Os/Ru/Rh(111) at 190 °C and 10000 Pa was studied in PBE (remark: counted from water less hydrogen), where its energy of adsorbed oxygen equals -0.13 eV.